DFT results

Calculations on Cr2FeS4 (C2/m, #12) ((001) in-plane biaxial strain of -0.8%) with PBEsol yield a theoretical bandgap of 0.00 eV.
Calculations on the GaZr2 (10-10) surface (P6_3/mmc, #194) (slab thickness = 4.2 Å) with r2SCAN yield a theoretical bandgap of 0.00 eV. When bulk GaZr2 (C16, I4/mcm) is measured, the band gap is 0 eV (a metal, no gap).
With r2SCAN, we obtain for Fe3MnGe4 (R3, #146) (constrained to the MnFe3Si4 lattice) a theoretical bandgap of 0.00 eV.
With r2SCAN, we obtain for Zn2RhCa (Cmcm, #63) a theoretical bandgap of 0.00 eV.
Calculations on Au3V (Pm-3m, #221) with OFR2 yield a theoretical bandgap of 0.00 eV.
With HSE06, we obtain for Mn2TlK3Cl9 (P-3m1, #164) a theoretical bandgap of 0.32 eV.
Calculations on Al2Be7SiB2O15 (R3m, #160) with HSE06 yield a theoretical bandgap of 6.60 eV.
Calculations on C10H11Cl5N2Re (P2_1/m, #11) with HSE06 yield a theoretical bandgap of 2.92 eV.
With DD-r2SCANH, we obtain for InCu2BTe4 (I-4, #82) a theoretical bandgap of 1.42 eV.
With HSE06, we obtain for Al2GaPAs2 (P3m1, #156) a theoretical bandgap of 1.96 eV.
With r2SCAN+rVV10, we obtain for monoclinic As2Se3 (P21/c) a theoretical bandgap of 1.50 eV. In experiments on As2Se3 (P21/c), the band gap is 1.85 eV.
Calculations on Ga2Rh3Mg3B (P-62m, #189) with r2SCAN yield a theoretical bandgap of 0.00 eV.